First-principles data

Q: What does PET-MAD-S 1.6+D3(BJ) (machine-learned potential) give for CdSiN$_{2}$ (space group I$\bar{4}$2d, no. 122)?
A: The minimum optical phonon frequency ω$_{min}$ at the Γ point (imaginary modes negative) is 127.2 cm^-1.

Q: What does r2SCAN meta-GGA give for TcZr$_{3}$ (space group Immm, no. 71)?
A: The reflectance at 450 nm is 56 %, the reflectance at 550 nm is 53 %, the reflectance at 633 nm is 54 % and the reflectance at 650 nm is 54 %.